B2 TiCo in Pm-3m (+2% biaxial strain in the (110) plane) was studied in PBEsol+DMFT, where its Sommerfeld coefficient equals 11.162 mJ/(mol K²).
Within PBEsol+DMFT, MoB in I4_1/amd (-4.5% axial strain in the [001] direction) is found to have a Sommerfeld coefficient of 1.740 mJ/(mol K²). When unstrained MoB (phase not stated) is measured, the Sommerfeld coefficient is 2.32 mJ/(mol K²).
Within PBEsol+DMFT, CoGe in P6/mmm is found to have a Sommerfeld coefficient of 2.110 mJ/(mol K²).
NiTa7 in P4/mmm was studied in PBEsol+DMFT, where its Sommerfeld coefficient equals 12.648 mJ/(mol K²).
Within PBEsol+DMFT, the (0001) surface plane of Ni2Sn3 in P6_3/mmc (6.2 Å thin film) is found to have a Sommerfeld coefficient of 6.840 mJ/(mol K²).
Within PBEsol+DMFT, RuCoNi in C2/m is found to have a Sommerfeld coefficient of 22.641 mJ/(mol K²).
Within PBEsol+DMFT, the (110) surface plane of Sc2NbZn in P4/mmm (4.3 Å thin film) is found to have a Sommerfeld coefficient of 11.048 mJ/(mol K²).
Sc2ZrTiAu8 in I4/mmm was studied in PBEsol+DMFT, where its Sommerfeld coefficient equals 24.40 mJ/(mol K²).
Ru5Pt4 in I4/mmm (+1% uniaxial strain along [110]) was studied in PBEsol+DMFT, where its Sommerfeld coefficient equals 21.726 mJ/(mol K²).
Within PBEsol+DMFT, Mo2IrZn in P4/mmm is found to have a Sommerfeld coefficient of 9.100 mJ/(mol K²).
The (11-20) surface plane of TaCrB4 in P6/mmm (7.6 Å thin film) was studied in PBEsol+DMFT, where its Sommerfeld coefficient equals 10.872 mJ/(mol K²).
Within PBEsol+DMFT, Co3Ni2Cu2 in R3m is found to have a Sommerfeld coefficient of 104.65 mJ/(mol K²).